- copper gold selenide (CuAuSe2) in C2/m, No. 12: r2SCAN+rVV10 L* (CIELAB colour) 79, redness (a*) -4, b* 7, metric chroma C*_ab 8
- strontium gallium germanide (Sr4Ga8Ge15) in R3, No. 146: r2SCAN+rVV10 formation enthalpy -0.33 eV atom⁻¹
- lanthanum yttrium indium oxide (LaY2In3O9) in P63, No. 173: HSE06 calculated E_g 3.63 eV
- yttrium iron silicide (YFe6Si6) in P6/mmm, No. 191: r²SCAN interband ε_2 at 0.5 eV 53, interband ε_2 at 0.75 eV 39, interband ε_2 at 1 eV 37, interband ε_2 at 1.25 eV 28, interband ε_2 at 1.5 eV 23, interband ε_2 at 2 eV 20